Computed values

DFT-PBEsol run on Pb3Mg2S3Se2(11-20) slab [R3m, No. 160], thickness t = 4.0 Å finished: E_surf = 0.28 J m-2
DFT-PBEsol run on RuMnV4 [P4/mmm, No. 123], applied [100]–[001] shear of +4.5% finished: DOS near EF (about ±0.2 eV) = 0.618 states/eV per atom, strain energy per atom = 7.621 meV atom⁻¹, shear stress = 4.399 GPa
DFT (r2SCAN) run on Bi12Mn6Mg6BaCs5 [Pmm2, No. 25] finished: formation energy = -0.42 eV per atom
hybrid DFT (HSE06) run on CrCa2F6 [P42/mnm, No. 136] finished: computed lowest direct bandgap = 3.58 eV